Calculated properties

Within r²SCAN+rVV10, In₂ZrCl₆ [P3̄1m] is found to have a unit cell volume (Z = 1) of 284.3 Å³ and a volume per atom of 31.59 Å³.